Calculated properties

ZrTiN2 [P-6m2] / LAK (remark: another spin order may be lower) / magnetic moment 0.70 μB per formula unit
FeAu2Ni4 [R-3m] / DFT (PBEsol) (remark: another spin order may be lower) / magnetic moment per formula unit 5.23 μB